We ran r2SCAN+rVV10 on Rb<sub>3</sub>TaSe<sub>4</sub> in Pnma, No. 62 and found that its computed E<sub>P</sub> at the smallest direct gap is 0.00 eV.